{"compound": "chalcopyrite-type NaPN2", "method": "DFT-r2SCAN", "volume of the unit cell (16 atoms) [Å³]": 171.7}
{"compound": "CuMgP2O7", "space_group": "P-1, #2", "method": "r²SCAN+U", "unit cell volume [Å³]": 235.6, "number of formula units Z": 2, "volume per atom [Å³]": 10.71}